| Crystal | Symmetry | Case | Theory | Remark | Result |
|---|---|---|---|---|---|
| Sr3Ni2CmO8 | Amm2 | - | hybrid DFT (HSE06) | - | calculated bandgap E_g for a single spin orientation 2.94 eV |
| CsLiBrCl | No. 63 | - | r²SCAN+rVV10 | - | modulus of rigidity 9 GPa; Young's modulus (Y) 23 GPa |
| titanium niobium sulfide (Ti2NbS6) | No. 12 | - | r²SCAN+rVV10 | - | colour parameter L* 70; color coordinate a* -2; CIELAB b* (+ yellow, − blue) 26; C*_ab 26 |
| orthorhombic RuB2 | - | (100) plane strained biaxially by +1%, remaining dimensions unchanged | MACE-MPA-0 (machine-learned potential) | - | strain-induced change in total energy 4.218 meV/atom; average in-plane stress (tensile positive) 7.300 GPa |
| intermetallic ScNi4Sn (110) surface | No. 216 | outermost layer half a plane of Ni, subsurface ScNi2Sn | DFT (r2SCAN) | - | out-of-plane displacement of outer nickel atoms (positive away from the slab centre) -0.27 Å |
| intermetallic AgZnGa2 | No. 123 | - | DFT (r2SCAN) | - | Bader volume averaged over Ag sites 18.3 Å³; Bader volume averaged over Zn sites 14.5 Å³; Bader volume averaged over Ga sites 16.7 Å³ |
| BaMg4Pb2Si | P4/mmm | - | SCAN+rVV10 | - | volume per atom 26.5 Å³ per atom |
| rubidium thallium fluoride (RbTlF2) | No. 26 | - | DFT (r2SCAN) | - | Bader volume averaged over Rb sites 25.6 Å³; Bader volume averaged over Tl sites 29.8 Å³; Bader volume averaged over F sites 16.4 Å³ |
| Sc4AsTeSeS | Imma | Imma order with 100% unlike pairs | MACE-MPA-0 (machine-learned potential) | - | volume per atom 20.9 Å³ per atom |
| Nb2W5 | R-3m | - | DFT (r2SCAN) | - | hyperbolic spectral bandwidth Δ(ħω) 0.00 eV; interband ε_2 averaged over 800–2500 nm 34 |
| cesium potassium oxide (CsKO2) | No. 15 | neutral V_K, 32-atom supercell | DFT (r2SCAN) | doubtful: the cell's symmetry or starting geometry may have kept it from a lower structure | highest spin moment of any atom 0.194 μB |
| calcium palladium phosphide (CaPd2P4) | No. 139 | - | rev-vdW-DF2 | - | volume per atom 19.3 Å³ per atom |
| Ti2Ta4Si3C3 | No. 15 | - | DFT (r2SCAN) | - | ħω_p 4.39 eV; square root of the mean-square Fermi velocity 4.52 ×10⁵ m/s; ρλ 13.3 ×10⁻¹⁶ Ω m²; min. plasma freq. 3.74 eV; largest principal value of ω_p 4.74 eV; resistivity–mean free path product along the best axis 11.9 ×10⁻¹⁶ Ω m² |
| intermetallic AgCu2Sn4 | No. 166 | - | DFT (PBEsol) | - | formation energy from the elements -0.03 eV/atom |
| La3Ag2NiGa2Sn | No. 38 | - | hybrid DFT (HSE06) | - | mean density of states in a window of roughly ±0.4 eV centred on E_F 0.508 states/eV per atom |
| amorphous As9Se91 | - | - | r²SCAN+rVV10 | a learned potential made the glass | density ρ 4.245 g/cm³; Young's modulus (Y) 12.336 GPa; average number of nearest neighbors per atom 2.096; average bond distance 2.375 Å; ΔE_f 0.062 eV/atom |